First-principles data

[r2SCAN] FeRh3Sb8 (P2/m, monoclinic): volume = 22.2 Å³ per atom
[HSE06] ordered Cs0.5K0.5ZnSb0.75P0.25 (Cm, monoclinic), +1.6% uniaxial strain along [001]: theoretical smallest direct gap = 0.684 eV, energy relative to the unstrained cell = 1.805 meV/atom, uniaxial stress, positive in tension = 1.128 GPa
[r²SCAN+rVV10] Sr4GeAs4 (P42/nmc, tetragonal): energy above hull = 30 meV/atom, cohesive energy = 3.84 eV/atom, density = 4.59 g/cm³
[r²SCAN+rVV10] In(TeO3)Cl (P21/c, monoclinic): rms displacement at 298 K (In, a) = 0.109 Å, rms displacement at 298 K (In, b) = 0.078 Å, rms displacement at 298 K (In, c) = 0.073 Å, rms displacement at 298 K (Te, a) = 0.088 Å, rms displacement at 298 K (Te, b) = 0.081 Å, rms displacement at 298 K (Te, c) = 0.074 Å
[HSE06] Ba2TbSbO6 (Fm-3m, cubic), free carriers (electrons): Seebeck coefficient at 900 K (doping 1e+18 per cm³) = -528 μV/K, Seebeck coefficient at 900 K (doping 1e+19 per cm³) = -333 μV/K, Seebeck coefficient at 900 K (doping 1e+20 per cm³) = -168 μV/K
[r²SCAN, from the optical spectrum] Nb3Mo2TcAl2 (C2, monoclinic): plasma energy of the free electrons = 2.59 eV
[r2SCAN] Mg14FeSb (P-6m2): states at Fermi level with spin-orbit coupling = 0.40 per eV per atom
[r2SCAN] Ni7Cu5(010) surface (Pmm2, orthorhombic): surface energy = 2.17 J/m²